ordered GeSe₀.₂₅Te₀.₇₅ in P2/c by r2SCAN → unit-cell volume (16 atoms) 425.4 Å³
Sn₅Pb₄Cs₄ in I4mm by r2SCAN → unit-cell volume 1216 Å³, number of atoms in the cell 26
GeBrF in P2₁2₁2₁ by r²SCAN+rVV10 → unit-cell volume 289.3 Å³, number of formula units Z 4
Al₂Ga₃Sc₄La₆BO₂₄ in I4̄2d by HSE06 → unit-cell volume 2043 Å³, number of atoms in the cell 160
Hf3N2O3 in Cmcm by PBEsol (remark: doubtful) → unit-cell volume (Z = 4) 437.7 Å³
ZrAl2Si in Cmcm by r2SCAN → unit-cell volume 266.2 Å³, number of formula units Z 4
Hf4W2SiGeO16 in P-4m2 by PBEsol → unit-cell volume 286.1 Å³, number of formula units Z 1
W₂SrBaO₈ in I4̄m2 by r²SCAN+rVV10 → unit-cell volume 428.4 Å³, number of formula units Z 2
CaNaP in F4̄3m by HSE06 → unit-cell volume (12 atoms) 309.6 Å³, volume per atom 25.80 Å³
LuPrSe₃ in Cmcm by r²SCANh → unit-cell volume 527.2 Å³, number of atoms in the cell 20
TiCoCuSn in F-43m by r2SCAN → unit-cell volume 228.3 Å³, number of atoms in the cell 16
RhNiCuIn in F-43m by PET-OMat-S (machine-learned potential) → unit-cell volume 228.4 Å³, number of formula units Z 4, volume per atom 14.28 Å³
ZnRh₂Nb in Fmmm by HSE06 → unit-cell volume 231.2 Å³, number of atoms in the cell 16
HfGeO₄ in R3̄m by r2SCAN → unit-cell volume (hexagonal axes, Z = 6) 903.1 Å³
Al₂MoTi in Imm2 by r²SCAN+D3(BJ)-ATM → unit-cell volume 122.8 Å³, number of formula units Z 2, volume per atom 15.34 Å³
HfMo5CN5 in P3m1 by MACE-MPA-0 (machine-learned potential) → unit-cell volume 125.2 Å³, number of formula units Z 1